DFT results

Calculations on tetragonal Ca2Ag3Al5 (P-4m2, #115) with r²SCAN yield an enthalpy of formation of -0.2 eV atom⁻¹.
Calculations on triclinic SrV2(P2O7)2 (P-1, #2) with r2SCAN+U yield a maximum phonon frequency of 1277 cm^-1, a frequency of the highest longitudinal optical (LO) mode at the Γ point of 1269 cm^-1, a phonon band center of 507 cm^-1, a first-moment Debye temperature of 972 K, a largest phonon band gap of 164 cm^-1 and a phonon zero-point energy E_ZP of 94.3 meV per atom.
With MACE-MPA-0 (machine-learned potential), we obtain for orthorhombic BaSc2S2Se2 (Cccm, #66) an enthalpy of formation of -1.8 eV atom⁻¹.
Calculations on hexagonal ZrCuGe (P6_3/mmc, #194) with r²SCAN yield a ρλ figure of merit for c-axis transport of 10.24 10⁻¹⁶ Ω m².
Calculations on a H interstitial in zircon-type yttrium orthovanadate with HSE yield an emission linewidth at 300 K for hole capture by the 0 charge state of 0.78 eV.
With r²SCAN, we obtain for orthorhombic Y4CoPd3 (Pmm2, #25) a largest on-site spin moment (sphere-integrated) of 1.37 μ_B.
Calculations on trigonal Rb3AcNb2O8 (P-3m1, #164) with r²SCAN (remark: has imaginary modes; without LO-TO splitting) yield a top zone-centre optical mode of 884 cm^-1.
With GGA-PBEsol, we obtain for rhombohedral LiScTe2 (R-3m, #166) a single-crystal elastic constant C33 of 59.70 GPa, a single-crystal elastic constant C44 of 22.40 GPa, a ν (Hill average) of 0.238, a longitudinal wave velocity of the polycrystalline aggregate of 3.764 km s⁻¹, a v_t (polycrystal) of 2.208 km s⁻¹ and a Debye temperature from elastic wave velocities of 249.5 K.
Calculations on tetragonal Ca2Ni3PdGe4 (P-4m2, #115) with r²SCAN yield a DOS at the Fermi level of 0.52 per eV per atom.
Calculations on PaIBr6 (C2/m) with r2SCAN+rVV10 yield a d_NN(Pa–Br) of 2.66 Å and a d_NN(I–Br) of 2.70 Å.
With r²SCAN, we obtain for orthorhombic Pd3Cu3In2 (Pmmm, #47) a color coordinate L* of 82, a CIELAB a* of 1, a yellowness (b*) of 6 and a C* of 6.
Calculations on an O vacancy defect in orthorhombic BaGa4O7 (Pmn2_1, #31) (site 4b at 0.13 0.72 0.86) with r2SCAN with HSE06 band edges (remark: further charges may be stable) yield a transition level (0/+2) above E_v of 2.65 eV and a transition level (0/+2) below E_c of 1.93 eV.
Calculations on rhombohedral TaNb6Ni6 (R-3m, #166) with r²SCAN yield a Drude plasma frequency of 2.85 eV, a square root of the mean-square Fermi velocity of 2.25 ×10⁵ m/s, an electrical resistivity times electron MFP of 15.0 ×10⁻¹⁶ Ω m², a min. plasma freq. of 2.64 eV, a largest principal value of ω_p of 3.23 eV and a figure of merit ρλ along the optimal transport axis of 12.2 ×10⁻¹⁶ Ω m².
Calculations on tetragonal Pd7P2Te (I4/mmm, #139) with r²SCAN yield a d_NN(Pd–P) of 2.38 Å and a d_NN(Pd–Te) of 2.83 Å.
Calculations on ZrTi4WO13 (C2/m) with r2SCAN+rVV10 yield a B_0 of 130 GPa.
Calculations on trigonal Tl3CaNi2F9 (P-3m1, #164) with r2SCAN+U yield an unsigned on-site spin magnetic moment (Ni, w/ SOC) of 1.75 μ_B.
Calculations on interstitial Al diffusion in zircon-type hafnium silicate (3+ charge state) with RPA+ on HSE06's orbitals (remark: this method missed its lab check) yield an E_m along [0 0 1] of 0.57 eV.
Calculations on Ti5TaC6 (C2/m) with r²SCAN yield a square root of the per-axis mean-square displacement (MSD) of Ti at 0 K of 0.036 Å, a square root of the per-axis mean-square displacement (MSD) of Ta at 0 K of 0.025 Å and a square root of the per-axis mean-square displacement (MSD) of C at 0 K of 0.050 Å.
Calculations on a vanadium interstitial in hexagonal InAlO3 (P6_3/mmc, #194) with r2SCAN, against HSE06's band edges yield a min(E_T − E_V, E_C − E_T) for the deepest defect level of 1.99 eV.
Calculations on a random solid solution of GdGa0.125V0.875O3 (Pnma, #62) with r2SCAN+U yield an enthalpy of mixing of 0.6 meV per atom, a regular-solution coefficient of the mixing energy of 0.026 eV per shared site, a spin magnetisation per atom of 1.05 Bohr magnetons per atom, a density ρ of 7.48 g/cc and a V/V_Vegard − 1 of -0.2 %.
Calculations on the (10-12) surface of YCo3B2 (P6/mmm) with r²SCAN yield an E_vac − E_F of 3.7 eV.
Calculations on LiMnGe2O6 (C2/c) with r2SCAN+U yield an energy above hull (E_hull) of 26 meV per atom and a density ρ of 4.47 g/cc.
Calculations on TiV2W2 (P21/m) with r²SCAN yield an elastic stiffness constant C44 of 77.0 GPa, an elastic stiffness constant C55 of 76.2 GPa, an elastic stiffness constant C66 of 61.4 GPa, an elastic stiffness constant C15 of 16.4 GPa, an elastic stiffness constant C25 of -4.9 GPa and an elastic stiffness constant C35 of 0.1 GPa.
With r2SCAN+rVV10 shifted to the HSE06 gap, we obtain for LiMgSeI (R3m) an ordinary refractive index at 589 nm of 2.04 and an index of refraction for c-polarized light (589 nm) of 2.02.
With r²SCAN, we obtain for Hf2(PO4)2(SO4) (Cc) a V_zz at the S nucleus of -1.04 ×10²¹ V/m², a quadrupole asymmetry parameter for sulfur of 0.77, an abs(C_Q) for S of 1.75 MHz and a highest-frequency S NQR line of 0.959 MHz.
Calculations on N at the O position in rhombohedral NaBa3TaO6 (R-3c, #167) (in the growth that favours it most) with r2SCAN with HSE06 band edges (remark: further charges may be stable) yield a formation energy in the +1 charge state with the Fermi level at the valence band maximum of 0.33 eV, a formation energy in the 0 charge state with the Fermi level at the valence band maximum of 1.87 eV and a formation energy in the -1 charge state with the Fermi level at the valence band maximum of 4.03 eV.
Calculations on niobium (Nb) with r²SCAN yield an average Bader volume per Nb atom of 18.0 Å3.
Calculations on tetragonal VFe6Sn (P4/mmm, #123) with r²SCAN yield a V atomic magnetic moment μ(V) of -1.70 μ_B and a Sn atomic magnetic moment μ(Sn) of -0.07 μ_B.
Calculations on tetragonal Tl2CdFeCl6 (P4mm, #99) with HSE yield a max. abs. magnetic moment per Fe atom (within atomic spheres) of 3.59 μ_B.
With HSE, we obtain for a defect pair of C at the Ga position and Cd at the Ga position in gallium nitride (GaN) a defect magnetic moment μ in the q = +1 state of 1 μ_B and a defect magnetic moment μ in the q = 0 state of 0 μ_B.
With r²SCAN, we obtain for BaSrCaTeO6 (Cm) a lowest zone-center optical phonon frequency (negative if imaginary) of 39.56 cm^-1, an average high-frequency dielectric constant of 3.568 and a n_∞ (orientational average) of 1.889.
With GGA-PBEsol, we obtain for Al7P2As3Bi2 (R3m) a lowest zone-center optical phonon frequency (negative if imaginary) of 24.87 cm^-1.